Simulation summary

AlAu2LaO4 (C2/m) was studied in DFT-PBEsol, where its volume of the unit cell equals 235.5 Å³ and its number of formula units Z equals 2. Within PET-OMat-S (machine-learned potential), In3CuNi (P3m1) is found to have a unit cell volume (Z = 1) of 94.68 Å³ and a volume per atom of 18.94 Å³. ZrTaB4 (Immm) was studied in DFT (LDA), where its cell volume V equals 111.4 Å³ and its number of atoms in the cell equals 12. CoLiRbSe2 (I-4m2) was studied in SevenNet-0 (machine-learned potential) (remark: not the ground state), where its unit-cell volume (10 atoms) equals 238.2 Å³ and its volume per atom equals 23.82 Å³. MoTiSi (P-62m) was studied in DFT-r2SCAN, where its unit cell volume (Z = 3) equals 135.0 Å³. Bi3Al7As2Sb2 (R3m) was studied in PET-MAD-S 1.6 (machine-learned potential), where its conventional cell volume (hexagonal axes) equals 1206 Å³, its number of atoms in the cell equals 42 and its volume per atom equals 28.72 Å³. Within DFT-PBEsol, Ge2SSe (R-3m) is found to have a unit cell volume (hexagonal axes) of 971.5 Å³ and a number of atoms in the cell of 48. HfTl2Cl6 (Fm-3m) was studied in HSEsol, where its unit cell volume equals 982.4 Å³, its number of atoms in the cell equals 36 and its volume per atom equals 27.29 Å³. Within optB86b-vdW, HfRh3 (Pm-3m) is found to have a volume of the unit cell (4 atoms) of 60.04 Å³. Be2ZnSe3 (Imm2) was studied in r²SCAN+rVV10, where its cell volume (Z = 2) equals 224.5 Å³. In2B2N2SbAs (Cm) was studied in DFT-PBEsol, where its volume of the unit cell equals 254.4 Å³ and its number of atoms in the cell equals 16. Within DFT-PBEsol, Ag2Pt2Ga (Immm) is found to have a unit cell volume (Z = 2) of 169.4 Å³. ScNbNi6 (P-6m2) was studied in DFT-r2SCAN, where its unit cell volume (8 atoms) equals 97.12 Å³. Within DFT-r2SCAN, In2Co2Ir2ZrHf (P-4m2) is found to have a unit cell volume of 131.4 Å³ and a number of formula units Z of 1. Within r²SCAN+rVV10, SnTb2I2 (R-3m) is found to have a unit cell volume (hexagonal axes, Z = 3) of 524.9 Å³ and a volume per atom of 34.99 Å³. Within DFT-r2SCAN, NbTaAsP3 (Cm) is found to have a cell volume of 198.8 Å³ and a number of formula units Z of 2. Sn3Cd2ZnO6 (P4mm) was studied in rev-vdW-DF2, where its unit cell volume (Z = 1) equals 206.5 Å³. Within DFT-r2SCAN, Be (P63/mmc) is found to have a volume of the conventional unit cell of 15.80 Å³, a number of atoms in the cell of 2 and a volume per atom of 7.900 Å³. Within optPBE-vdW, PbGa2ZnN4 (Pmm2) is found to have a volume of the conventional unit cell (8 atoms) of 108.4 Å³ and a volume per atom of 13.55 Å³. Within SCAN+rVV10, SiSe2 (P-4m2) is found to have a unit cell volume of 74.69 Å³ and a number of atoms in the cell of 3. Within MACE-MPA-0 (machine-learned potential), Ag2Ba (Cmmm) is found to have a unit cell volume (Z = 2) of 185.2 Å³. Within SG4, ScSi2 (Cmcm) is found to have a unit cell volume of 193.4 Å³ and a number of formula units Z of 4. K2AcLuSe4 (P2/m) was studied in MACE-MPA-0 (machine-learned potential), where its cell volume (Z = 1) equals 255.2 Å³ and its volume per atom equals 31.90 Å³. Within DFT-PBE, AgNi2Sn (Fm-3m) is found to have a volume of the unit cell of 237.1 Å³ and a number of atoms in the cell of 16.